Fe2TeO6 [P42/mnm] was studied in r²SCAN+U, where its magnetic moment equals 0.00 μB/formula unit.
Ge2SeS [R3m] was studied in rev-vdW-DF2, where its magnetic moment equals 0.00 μB per formula unit.
Sr2EuIn7 [Cmcm] was studied in PBE+U, where its total magnetization equals 0.00 μB per formula unit.
GdFe(CN)6·4H2O [Cmcm] was studied in r²SCAN+rVV10, where its magnetic moment per formula unit equals 6.00 μB.
PaCN [C2/m] was studied in r2SCAN meta-GGA, where its total magnetic moment per formula unit equals 0.00 μB.
MgO2 (magnesium peroxide) [Pbca] was studied in r2SCAN meta-GGA, where its total magnetization equals 0.00 μB per formula unit.
Hf3Co8Cu [R3m] was studied in r2SCAN meta-GGA, where its net moment equals 9.80 μB/formula unit.
Within r2SCAN meta-GGA, V5Mn2Zn3 [Pmma] (remark: the magnetic order is undecided) is found to have a net magnetic moment of 0.88 μB per formula unit.
Sr2TaO4 [I4/mmm] was studied in r²SCAN+rVV10, where its magnetic moment equals 0.00 μB/formula unit.
MgBe2P2 [P-3m1] was studied in r2SCAN meta-GGA, where its total magnetic moment equals 0.00 μB per formula unit.
Within HSE06+D3, MgGe4S2 [R-3m] is found to have a magnetic moment per formula unit of 0.00 μB.
PbTi(BO3)2 [R-3] was studied in HSE06 hybrid DFT, where its total magnetization equals 0.00 μB per formula unit.
YOs2P2 [I4/mmm] was studied in r2SCAN meta-GGA, where its magnetic moment equals 0.00 μB per formula unit.
Within r2SCAN meta-GGA, GeRuO3 [P21/c] is found to have a total spin moment of 0.00 μB per formula unit.
AcCrPuO6 [P-31c] was studied in r²SCAN+U, where its magnetic moment equals 5.00 μB/formula unit.
Within r2SCAN meta-GGA, YGa3O6 [C2/c] is found to have a net moment of 0.00 μB/formula unit.
RbSbOF4 [P-1] was studied in r2SCAN meta-GGA, where its magnetic moment equals 0.00 μB/formula unit.
Within r2SCAN meta-GGA, Fe2Ni3 [C2/m] is found to have a net magnetic moment of 7.96 μB per formula unit.
Within r2SCAN meta-GGA, Li2Ni2C [P4/mmm] is found to have a total spin moment of 0.81 μB/formula unit.
Within r2SCAN meta-GGA, CsLi5S3 [Pnnm] is found to have a total magnetic moment per formula unit of 0.00 μB.
Within r2SCAN meta-GGA, ScGeBO5 [P2_12_12_1] is found to have a total spin moment of 0.00 μB per formula unit.
CsMnF4 [Pbam] was studied in r²SCAN+U+rVV10 (remark: the magnetic order is undecided), where its magnetic moment equals 4.00 μB per formula unit.
Within HSE06 hybrid DFT, Sb4MnSe8 [R-3m] (remark: doubtful: the run may have ended in a false, metastable or unconverged electronic or spin state; another spin order may be lower) is found to have a magnetic moment per formula unit of 4.18 μB.
Within GGA-PBEsol, RuCoNi [Pmm2] (remark: another spin order may be lower) is found to have a net moment of 1.80 μB/formula unit.
Within r2SCAN meta-GGA, CrMn2Fe5 [I4/mmm] is found to have a net magnetic moment of 16.12 μB per formula unit.
Hg2TeO5 [Pna2_1] was studied in r2SCAN meta-GGA, where its magnetic moment per formula unit equals 0.00 μB.
MgCdZn3O5 [P2_1/c] was studied in HSE06 hybrid DFT, where its magnetic moment per formula unit equals 0.00 μB.
Within r2SCAN meta-GGA, fluorite-type copper dialuminide is found to have a magnetic moment of 0.00 μB per formula unit.
Within GGA-PBEsol, ZnVO3 [Cmcm] is found to have a magnetic moment of 1.0 μB/formula unit.
AcRh [P6_3/mmc] was studied in r2SCAN meta-GGA, where its total magnetic moment per formula unit equals 0.00 Bohr magnetons.
Within r2SCAN meta-GGA, TiFe2P2 [Pnma] is found to have a total magnetization of 0.00 μB per formula unit.
Within r2SCAN meta-GGA, YPd3P2 [C2/m] is found to have a magnetic moment of 0.00 μB/formula unit.